Simulation summary

Compound, Symmetry, Case, Functional, Remark, Result
RhNiAl2, Pmma, -, hybrid DFT (HSE06), -, density of states N(E) averaged over approximately E_F ± 0.2 eV 0.316 states/eV per atom
Pd4Cu3In, I4/mmm, -, DFT (r2SCAN), -, DOS at the Fermi level 0.26 per eV per atom
KLi3Pa4O12, Im-3, -, r2SCAN shifted to the HSE06 gap with spin–orbit coupling, -, "E_onset (direct absorption, α = 10/μm) 5.68 eV; direct optical absorption coefficient α at λ = 589 nm 0.00 per μm; ideal solar cell efficiency for a 0.5 μm thick absorber with direct absorption only 0.0 %"
Li4FeW2SbO12, P1, -, r2SCAN+U, -, W–O nearest-neighbor distance 1.85 Å; Li–O nearest-neighbor distance 1.91 Å; Sb–O nearest-neighbor distance 1.94 Å; Fe–O nearest-neighbor distance 1.95 Å
ZnAs, Pbca, -, r2SCAN with spin–orbit coupling, "The undoped crystal's own electrons and holes change the coefficient by 10 μV/K or more up to 10¹⁸ per cm³ at 600 K and up to 10¹⁹ at 900 K, and the second set's often at heavier doping and lower temperature too. Those values hang on the gap, and on giving electrons and holes the same relaxation time. r2SCAN usually makes a gap too narrow. HSE06 gives these bands a gap of 0.90 eV", "σ_c/τ (undoped, 300 K) 2.6e-05 ×10¹⁸ per Ω m s; σ_c/τ (undoped, 600 K) 0.026 ×10¹⁸ per Ω m s; σ_c/τ (undoped, 900 K) 0.33 ×10¹⁸ per Ω m s"
a-Ta0.65Ga0.35O2.15, -, -, r2SCAN with HSE06's shift, a learned potential made the glass, calculated Tauc gap 4.847 eV; refractive index at 633 nm 1.962
Al2O3–W interface, -, -, DFT (r2SCAN), a learned potential made the glass; this method failed a lab check: effective work function on HfO₂, "effective gate work function φ_m,eff 4.02 eV"
Sc3RhIn2GaGe2, Amm2, -, DFT (r2SCAN), -, EFG tensor eigenvalue V_zz for Rh -2.95 ×10²¹ V/m²; EFG asymmetry (Rh) 0.69; EFG tensor eigenvalue V_zz for In -13.2 ×10²¹ V/m²; EFG asymmetry (In) 0.44; In NQCC (absolute value) 247 MHz; frequency of the uppermost In NQR line 40.5 MHz
Ba4MgHf3O11, Pmmm, -, hybrid DFT (HSE06), -, calculated band-gap energy 3.07 eV
molybdenite (molybdenum disulfide), P63/mmc, V_Mo defect, hybrid DFT (HSE06), -, acceptor level (1-/0) above E_v 0.20 eV; acceptor level (1-/0) below E_c 1.24 eV; double acceptor level (2-/1-) above E_v 0.82 eV; double acceptor level (2-/1-) below E_c 0.62 eV
CaNd2Po4, P2/m, -, r2SCAN+rVV10 shifted to the HSE06 gap, -, "refractive index (589 nm, nearly ⊥ bc plane) 3.84; refractive index at 589 nm for light polarized along b 4.34; RI at 589 nm (10° from the c axis) 4.66"
Ca4PBr5, C2/m, -, DFT (r2SCAN), -, modulus of rigidity (G) 15 GPa; Young's modulus E 36 GPa